Computed values

Compound	Symmetry	System	Theory	Result
AgMg (110)/V-ended V<sub>2</sub>AlC (0001) (211 MAX structure) interface	-	-	r2SCAN+rVV10	work of separation 3.09 J/m²; work of adhesion (at most twice the metal's surface energy) 2.18 J/m²; contact angle 0 degrees; spacing 2.37 Å
HfRhPdAg	Pmmm	-	r2SCAN meta-GGA	reflectance at 589 nm 59.37 %; refractive index at 589 nm 5.689; extinction coefficient at 589 nm 3.356; extinction coefficient at 193 nm 1.993
Ba<sub>4</sub>Si<sub>2</sub>Te<sub>5</sub>Se<sub>3</sub>	No. 1	-	r2SCAN and r2SCAN+rVV10	static permittivity 12.2
BiCoSeO<sub>6</sub>	No. 163	-	r2SCAN+U	gap slope with pressure -1.6 meV/GPa; calculated gap slope with log volume 0.27 eV; calculated least direct gap slope with log volume -0.46 eV; hydrostatic bulk modulus 168 GPa
VTaCSi	No. 164	-	PBEsol+DMFT	largest lasting moment of a d shell in the paramagnet 0.126 μB; largest instantaneous moment of a d shell 1.771 μB
TaCoNi<sub>4</sub>	No. 216	-	r2SCAN+SOC	spin magnetisation 0.36 T
AgGa<sub>3</sub>As<sub>2</sub>Se<sub>2</sub>	No. 115	T = 300 K	r2SCAN meta-GGA	frequency below which heat is carried in 100 nm grains (50%) 73 cm-1; frequency below which heat is carried in 100 nm grains (90%) 181 cm-1
CsLiCl<sub>2</sub>	No. 129	-	r2SCAN meta-GGA	energy of formation -2.17 eV per atom